Computed values

r2SCAN+rVV10 run on Cs2LiAlBi2 (Ibam, #72) finished: unit-cell volume = 865.7 Å³, number of atoms in the cell = 24
r²SCAN run on ScTiPd6 (P4/mmm, #123) finished: unit cell volume (Z = 1) = 122.1 Å³
PBE run on Sc2MgCo2 (P4/mbm, #127) finished: volume of the conventional unit cell (10 atoms) = 167.6 Å³
PBEsol run on TiMn2Ga3 (Cmmm) finished: cell volume (12 atoms) = 164.2 Å³
revPBE run on Hf2Au (I4/mmm, #139) finished: unit cell volume = 126.0 Å³, number of atoms in the cell = 6
r²SCAN run on InN (F-43m) finished: unit cell volume = 125.3 Å³, number of atoms in the cell = 8
rev-vdW-DF2 run on RbSnF3 (R-3, #148) finished: unit cell volume (hexagonal axes) = 633.6 Å³, number of atoms in the cell = 30, volume per atom = 21.12 Å³
r²SCAN run on GaAl2P3 (Imm2, #44) finished: volume of the conventional unit cell (12 atoms) = 245.6 Å³